Simulation summary

We ran DFT-HSE06 on Sb₂O₅ (Pccn) and found that its magnetic moment is 0.00 μB/formula unit.
When MoVTe₄ (P3̄m1) is calculated with PBEsol+SOC (remark: another spin order may be lower), the total magnetic moment is 0.9 μB per formula unit.
When V₃Fe₂Co₃ (Pm) is calculated with DFT-PBEsol (remark: doubtful), the total spin moment is 0.00 μB per formula unit.
When VPd₇Ge₂ (I4/mmm) is calculated with MS-B86bl (remark: another spin order may be lower), the total spin moment per formula unit is 1.49 μB.
We ran DFT-HSE06 on VFeSb (P63/mmc) (remark: doubtful; other calculations of this phase find no net moment) and found that its magnetic moment is 3.61 μB/formula unit.
We ran DFT-PBEsol on Li₃Pt₃H₄ (Pmmm) and found that its total magnetic moment is 0.00 μB per formula unit.
We ran revPBE on fluorite-type LaH2 (Fm-3m) and found that its total spin moment is 0.00 μB/formula unit.
We ran DFT-HSE06 on RhCo₃Ni₂Al₆ (C2/m) (remark: another spin order may be lower) and found that its total magnetic moment is 3.71 μB/formula unit.
We ran r²SCAN+rVV10 on full-Heusler Sr₂AuBi and found that its magnetic moment is 0.00 μB per formula unit.
We ran r²SCAN+U on Cs₃VCl₆·4H₂O (Immm) and found that its total magnetic moment is 2.00 μB/formula unit.
When Ca₂GaAl (Cmcm) is calculated with DFT-r2SCAN, the total spin moment per formula unit is 0.00 μB.
When Gd₅AsSb₄ (I4/mmm) is calculated with MS-PBEl (remark: another spin order may be lower), the magnetic moment per formula unit is 35.01 μB.